{"compound": "MgCoMnF6", "space_group": "P-31c", "method": "r²SCAN+U", "magnetic moment [μ_B/atom]": 0.22}
{"compound": "Ag2CuNpO6", "space_group": "C2/m", "method": "r²SCAN+U", "magnetic moment [μ_B/atom]": 0.01}
{"compound": "Cu3MgCr8Se16", "space_group": "R3m", "method": "r²SCAN", "magnetic moment [μ_B/atom]": 0.77}
{"compound": "Zn8Se7S", "space_group": "F-43m", "method": "HSE", "magnetic moment [μ_B/atom]": 0.00}